Computed values

When NaPdF3 (Pnma) is calculated with HSE06, the largest atomic moment is 1.41 μB, the magnetisation is 0.00 T and the lead of parallel spins over the best other order is -109 meV per magnetic atom.
We ran r²SCAN on GdBi3O6 (P2/c) and found that its largest atomic moment is 6.88 μB, its magnetisation is 0.00 T and its lead of parallel spins over the best other order is -1 meV per magnetic atom.
We ran PBE on calcite-type CrBO3 and found that its largest atomic moment is 2.40 μB, its magnetisation is 0.00 T and its lead of parallel spins over the best other order is -5 meV per magnetic atom.
When La2FeVO6 (P2_1/c) is calculated with r2SCAN+U, the largest atomic moment is 3.95 μB, the magnetisation is 0.29 T and the lead of parallel spins over the best other order is -59 meV per magnetic atom.
We ran r²SCAN on Ti2FeCo6Ge3 (Immm) and found that its largest atomic moment is 3.09 μB, its magnetisation is 0.81 T, its size of the spin polarisation at Fermi level is 100 % and its lead of parallel spins over the best other order is 31 meV per magnetic atom.
We ran r²SCAN on Mn6SiBC2 (C2/m) and found that its largest atomic moment is 2.67 μB, its magnetisation is 1.67 T, its size of the spin polarisation at Fermi level is 29 % and its lead of parallel spins over the best other order is 18 meV per magnetic atom.
When CeNiC2 (Amm2) is calculated with PBE, the largest atomic moment is 0.42 μB, the magnetisation is 0.00 T, the size of the spin polarisation at Fermi level is 0.0 % and the lead of parallel spins over the best other order is -4 meV per magnetic atom.
When TlMnO2 (C2/m) is calculated with r2SCAN+U+rVV10, the largest atomic moment is 3.36 μB, the magnetisation is 0.00 T and the lead of parallel spins over the best other order is -30 meV per magnetic atom.
When zircon-type YCrO4 is calculated with r2SCAN+U, the largest atomic moment is 0.80 μB, the magnetisation is 0.15 T and the lead of parallel spins over the best other order is 5 meV per magnetic atom.
When K2FeIO6 (Fm-3m) is calculated with r2SCAN+U, the largest atomic moment is 4.00 μB, the magnetisation is 0.00 T and the lead of parallel spins over the best other order is -67 meV per magnetic atom.
We ran r²SCAN on Li9Zr2N6 (C2) and found that its largest atomic moment is 0.25 μB, its magnetisation is 0.06 T, its size of the spin polarisation at Fermi level is 94 % and its lead of parallel spins over the best other order is 6 meV per magnetic atom.
We ran PBE on CuAl2-type FeSn2 and found that its largest atomic moment is 1.93 μB, its magnetisation is 0.00 T, its size of the spin polarisation at Fermi level is 0.0 % and its lead of parallel spins over the best other order is -41 meV per magnetic atom. In the lab, it shows an ordered moment of 1.6 μB (tetragonal, for Fe, neutron diffraction).